Crystal & Symmetry & Method & Remark & Net magnetic moment [μB/formula unit] \\
\hline
Li2HfSe3 & C2/m & r²SCAN+rVV10 & - & 0.00 \\
LiSr$_3$FeO$_6$ & R$\bar{3}$c, no. 167 & r²SCAN+U & - & 0.00 \\
Tb$_4$Nb$_2$O$_{11}$ & P1, no. 1 & GGA-PBE & 4f moments left out & 0.00 \\
SiNBr & Pca2$_1$, no. 29 & rev-vdW-DF2 & - & 0.00 \\
CoPtPdNi & Pmmm, no. 47 & GGA-PBEsol & another spin order may be lower & 3.34 \\
ThIrBeSi$_2$ & I4mm, no. 107 & r²SCAN+rVV10 & - & 0.00 \\
WNb$_2$Mo$_3$Co$_7$ & R3m, no. 160 & GGA-PBE & another spin order may be lower & 2.42 \\
Rb$_2$MnHf$_2$Se$_6$ & C2/m, no. 12 & r²SCAN+rVV10 & - & 0.00 \\
BaY$_2$TiO$_6$ & Pnma, no. 62 & r²SCAN+rVV10 & - & 0.00 \\
InTaF$_6$ & P2/c, no. 13 & r²SCAN & - & 0.00 \\
MnSiO3 & R-3 & r²SCAN & - & 0.00 \\
RbNiP3O9 & R3 & GGA-PBE & another spin order may be lower & 2.00 \\